With GGA-PBEsol, we obtain for monoclinic Al$_3$CuY$_2$ (Cm) a cell volume (12 atoms) of 237.6 Å³ and a volume per atom of 19.80 Å³. With MACE-MPA-0 (machine-learned potential), we obtain for tetragonal Co$_9$Fe$_2$Mn (P4/mmm) a cell volume (12 atoms) of 135.2 Å³. With r²SCAN, we obtain for CaAl2HfO6 (I-42m) a cell volume of 193.9 Å³ and a number of atoms in the cell of 20. Calculations on triclinic Al$_4$Y$_4$O$_{11}$ (P1) with r²SCAN yield a cell volume (19 atoms) of 202.9 Å³. Calculations on orthorhombic NiPtCo$_5$Fe$_5$ (Imm2) with EAM (force field) yield a cell volume of 272.9 Å³ and a number of atoms in the cell of 24. With LDA, we obtain for trigonal CaCd$_2$AsBi (P3m1) a cell volume of 128.6 Å³ and a number of atoms in the cell of 5. Calculations on orthorhombic IrSr$_4$ (Fdd2) with r²SCAN yield a cell volume (40 atoms) of 1784 Å³. With MACE-MPA-0 (machine-learned potential), we obtain for Sc2V2O7 (C2/m) a cell volume (22 atoms) of 292.4 Å³. With PET-OMat-S (machine-learned potential), we obtain for orthorhombic ZnIr$_6$Ti$_5$ (Immm) a cell volume (24 atoms) of 358.2 Å³. With r²SCAN, we obtain for tetragonal ZnSbAsO$_6$ (P4$_2$nm) a cell volume of 187.0 Å³, a number of atoms in the cell of 18 and a volume per atom of 10.39 Å³. Calculations on tetragonal Ag$_4$RhY$_5$ (P4/mmm) with r²SCAN yield a cell volume (Z = 1) of 229.9 Å³. With r2SCAN+rVV10, we obtain for NbMoMn3P5 (P-6m2) a cell volume of 282.0 Å³ and a number of atoms in the cell of 20.